tetragonal ScFeNiGe₂ (I4̄m2, tetragonal) was studied in DFT (r2SCAN), where its highest spin moment in any atom-centred sphere equals 2.56 μB.
Within DFT (r2SCAN), La2ScIn2 (P4/mbm) is found to have a highest spin moment in any atom-centred sphere of 0.18 μB and an altermagnetic stabilisation energy, min E_other − min E_AM of -16 meV per magnetic atom.
ZrVAt6 (P-31m) was studied in r²SCAN+rVV10, where its highest spin moment in any atom-centred sphere equals 2.56 μB.
monoclinic SrCuCrSe₃ (P2₁/m, monoclinic) was studied in DFT (r2SCAN), where its highest spin moment in any atom-centred sphere equals 2.95 μB.
orthorhombic CoGa₂TeO₈ (Cmmm, orthorhombic) was studied in r²SCAN+U, where its highest spin moment in any atom-centred sphere equals 0.81 μB.
Within r²SCAN+U, monoclinic Fe₃(SO₄)₄·2H₂O (P2₁/c, monoclinic) is found to have a highest spin moment in any atom-centred sphere of 4.05 μB and an altermagnetic stabilisation energy, min E_other − min E_AM of -3.8 meV per magnetic atom.
RbKCuBr4 (P21/m) was studied in r²SCAN+U+rVV10, where its highest spin moment in any atom-centred sphere equals 0.43 μB.
orthorhombic Mn₂Rh₃Pt₃ (Pmmm, orthorhombic) was studied in DFT (r2SCAN), where its highest spin moment in any atom-centred sphere equals 3.94 μB.
tetragonal VRh₄Zn₂Sn (P4/mmm, tetragonal) was studied in DFT (r2SCAN), where its highest spin moment in any atom-centred sphere equals 1.30 μB.
monoclinic Mn₂Ti₃S₈ (C2/m, monoclinic) was studied in DFT (r2SCAN), where its highest spin moment in any atom-centred sphere equals 4.06 μB.
C6H6MnO6S (Pnma) was studied in r²SCAN+rVV10, where its highest spin moment in any atom-centred sphere equals 4.19 μB, its mean spin-splitting energy over the uppermost 1 eV of the occupied bands equals 0.005 eV, its mean spin splitting ⟨ΔE_s⟩ of the empty bands (lowest 1 eV) equals 0.014 eV and its altermagnetic stabilisation energy, min E_other − min E_AM equals 0.2 meV per magnetic atom.
monoclinic Ca₂RuN₂ (C2/m, monoclinic) was studied in DFT (r2SCAN), where its highest spin moment in any atom-centred sphere equals 0.68 μB.